According to SevenNet-l3i5 (machine-learned potential), Cd3PAs (space group P-6m2) has a volume of the conventional unit cell (Z = 1) of 129.9 Å³.